Simulation summary

Within r2SCAN meta-GGA, Li3Sc(BO3)2 (P21/c) is found to have an energy of formation of -2.79 eV per atom. TiPtSi (F-43m) was studied in GGA-PBEsol, where its energy of formation equals -0.98 eV per atom. VAlN2 (P-4m2) was studied in GGA-PBEsol, where its energy of formation equals -0.97 eV per atom. Within r2SCAN+U, LiWF6 (P-1) is found to have an energy of formation of -2.92 eV per atom. Experiment gives LiWF6 (R-3) a formation enthalpy of -2219 kJ/mol, or -2.875 eV/atom (single crystal). Within r2SCAN meta-GGA, KBa4Cd2Al3Bi (P-6m2) is found to have an energy of formation of -0.45 eV per atom. Within r2SCAN+rVV10, SrLaTl2As3 (P21/m) is found to have an energy of formation of -0.87 eV per atom. Within r2SCAN+rVV10, Li2CeIBr5 (Cm) is found to have an energy of formation of -1.68 eV per atom. Ru2Ti3 (I4/mmm) was studied in GGA-PBEsol, where its energy of formation equals -0.64 eV per atom.